Calculated properties

We ran MACE-MPA-0 (machine-learned potential) on PtTe5 [Cmmm] and found that its cell volume V (Z = 2) is 367.5 Å³.
When In8N7As [R3] is calculated with PET-OMat-S (machine-learned potential), the cell volume V (hexagonal axes) is 777.2 Å³ and the number of atoms in the cell is 48.
We ran vdW-DF2 on Al3Ge [Pm-3m] and found that its unit cell volume (4 atoms) is 75.27 Å³.
When AgCuBi [C2/m] is calculated with hybrid DFT (HSE06), the volume of the conventional unit cell is 255.4 Å³ and the number of atoms in the cell is 12.
When ordered AlSb0.75P0.25 [P-43m] is calculated with DFT (PBEsol), the cell volume (8 atoms) is 214.8 Å³.
We ran r2SCAN+U on Ni3MoO6 [C2] and found that its unit cell volume (Z = 2) is 220.6 Å³.
When BiIn2TiTe6 [Cm] is calculated with rev-vdW-DF2, the unit cell volume is 624.0 Å³ and the number of formula units Z is 2.
When β-Ti3Au [Pm-3n] is calculated with DFT (r2SCAN), the unit cell volume (8 atoms) is 131.8 Å³.
When Ac3Ag3As4 [I-43d] is calculated with DFT (r2SCAN), the cell volume V (Z = 4) is 1023 Å³.
When Mg6Pd2Zn [P-3m1] is calculated with DFT (PBEsol), the cell volume V is 158.3 Å³ and the number of atoms in the cell is 9.
We ran DFT (r2SCAN) on NdSb5O12 [R-3m] and found that its volume of the conventional unit cell (hexagonal axes) is 752.8 Å³ and its number of atoms in the cell is 54.
We ran PBE+D3(BJ) on LiAsF4 [C2/m] and found that its unit cell volume is 157.6 Å³, its number of formula units Z is 2 and its volume per atom is 13.13 Å³.
When CoNi7B4 [Cmm2] is calculated with PET-OMat-S (machine-learned potential), the volume of the unit cell is 209.1 Å³ and the number of atoms in the cell is 24.
We ran hybrid DFT (HSE06) on TiGe2O6 [P312] and found that its unit cell volume is 342.4 Å³ and its number of atoms in the cell is 36.
When MnSn2 [I4/mcm] is calculated with DFT (PBEsol), the unit cell volume (12 atoms) is 225.1 Å³ and the volume per atom is 18.76 Å³.
When Ag2Ga2S3Se [R3m] is calculated with rev-vdW-DF2, the cell volume (hexagonal axes) is 572.6 Å³ and the number of formula units Z is 3.
We ran DFT (LDA) on ordered PbGe0.5Sn0.5 [P-4m2] and found that its unit cell volume (4 atoms) is 134.8 Å³.
We ran PET-MAD-S 1.6 (machine-learned potential) on In4P2BiSb [Cm] and found that its volume of the unit cell (16 atoms) is 493.2 Å³.
When LaTlInAsSe4 [P2/m] is calculated with DFT (PBEsol), the cell volume V is 220.4 Å³ and the number of formula units Z is 1.
When zinc-blende GaSb [F-43m] is calculated with DFT (LDA), the cell volume is 225.2 Å³, the number of formula units Z is 4 and the volume per atom is 28.15 Å³.
When Cd3ZnS4 [Cm] is calculated with PET-MAD-S 1.6 (machine-learned potential), the unit cell volume (32 atoms) is 761.6 Å³ and the volume per atom is 23.80 Å³.
When chalcopyrite CuGaTe2 [I-42d] is calculated with HISS+SOC, the cell volume (16 atoms) is 436.5 Å³.
When ordered KTe0.5S1.5 [P21/c] is calculated with DFT (r2SCAN), the conventional cell volume (24 atoms) is 776.6 Å³ and the volume per atom is 32.36 Å³.
We ran PET-OMAD-S+D3(BJ) (machine-learned potential) on KZnBi [P4/nmm] and found that its unit cell volume (Z = 2) is 165.3 Å³.